First-principles data

| formula | symmetry | system | theory | result | measured |
|---|---|---|---|---|---|
| EuFe2P2 | I4/mmm | - | DFT (r2SCAN) | vibrational entropy (50 K) 14.0 J/(mol K); vibrational entropy (100 K) 46.0 J/(mol K); vibrational entropy (200 K) 103.5 J/(mol K); vibrational entropy (298 K) 145.5 J/(mol K); vibrational entropy (600 K) 228.0 J/(mol K); vibrational entropy (1000 K) 290.5 J/(mol K) | - |
| WC-type VN | P-6m2 | - | r2SCAN with the coupling to phonons | Sommerfeld coefficient γ in r2SCAN, with any correction for spin-orbit coupling 0.45 mJ/(mol K²) | VN (B1, Fm-3m): Sommerfeld coefficient = 8.6 mJ/(mol K²) (low-temperature specific heat) |
| TaVCrC$_{2}$ | No. 160 | (11$\bar{2}$0) face, 5.9 Å thick film | PBEsol+DMFT | electronic heat capacity coefficient γ 17.330 mJ/(mol K²) | - |
| ScTiCo2Sb2 | Pmn21 | - | DFT (r2SCAN) | energy above hull 83 meV/atom; cohesive energy 4.50 eV/atom; states at Fermi level 0.99 per eV per atom; unenhanced Sommerfeld coefficient 14.04 mJ/(mol K²); density 7.11 g/cm³; formation energy with spin-orbit coupling -0.618 eV/atom | - |